r2SCAN gives La7 Se10 (P-1) a formation energy per atom of -2.3 eV/atom.

HSE12 gives C2 Ti1 Zr2 (Immm) (biaxial ε_∥ = +3%, (001) plane) a theoretical band gap E_g of 0.0 eV.

r2SCAN gives Ca2 Y1 (P-3m1) an average QTAIM atomic volume of Ca of 27.3 Å^3 and an average QTAIM atomic volume of Y of 63.4 Å^3.

r2SCAN gives Ba1 Ir1 O6 Tl2 (Pmn21) a size of the spin moment per iridium atom with spin-orbit interaction included of 0.51 μ_B.

r2SCAN predicts that Y5Ru2In2 (Cmce) has a principal component of the electric field gradient at the ruthenium site of 4.32 ×10²¹ V/m², a Ru-site field-gradient asymmetry parameter of 0.39, a magnitude of the Ru quadrupole coupling constant of 48.0 MHz, a highest ν_NQR(Ru) of 14.0 MHz, a principal component of the electric field gradient at the indium site of -9.63 ×10²¹ V/m² and an In-site field-gradient asymmetry parameter of 0.95.

r2SCAN predicts that As2 Co1 La1 Ni1 (P4/nmm) has an Eliashberg coupling constant λ of 0.46, a percentage of the electron-phonon coupling constant λ from the three lowest branches of 41 %, a T_c of 0.59 K, a superconducting critical temperature T_c (anisotropic calculation) of 1.0 K, a Tc (McMillan) of 0.69 K and an Allen-Dynes superconducting critical temperature of 0.70 K.

r2SCAN gives Pd5 Zn1 (Cmmm) a real part of the dielectric constant at a wavelength of 633 nm of -14 and an imaginary part of the dielectric constant at a wavelength of 633 nm of 18.

MACE-MPA-0 (machine-learned potential) predicts that Ir2 Mn1 Zn1 (P4/mmm) (remark: not the ground state) has an elastic constant C44 of 114.9 GPa, a Poisson's ratio from the Hill-averaged bulk and shear moduli of 0.351, a longitudinal wave velocity of the polycrystalline aggregate of 4.293 km/s, a S-wave velocity of the polycrystalline material of 2.058 km/s and a Θ_D (elastic) of 286.6 K.

r2SCAN predicts that Ag1 O4 Ru1 (I41/a) has an Ag phonon band center of 79 cm-1, a Ru phonon band center of 244 cm-1 and an O phonon band center of 395 cm-1.

r2SCAN+rVV10 with HSE06 band edges predicts that BaCl2 (100) [Pnma]/PbCl2 (100) [Pnma], coincidence cell 2 has a valence band offset ΔE_v (positive if lower in the substrate) of -0.620 eV and a conduction band offset ΔE_c (positive if lower in the substrate) of 1.37 eV.

PBEsol gives Fe6In2SnPb3 (Imm2) (remark: not the ground state) an average volume per atom of 18 Å³ per atom.

r2SCAN predicts that Al1 B1 P2 (P3m1) (at p = 3 GPa) (remark: without LO-TO splitting) has a top zone-centre optical mode of 716 cm-1.